triclinic AuHg2O4Tl (space group P-1) | rev-vdW-DF2 | density 10.44 g/cm³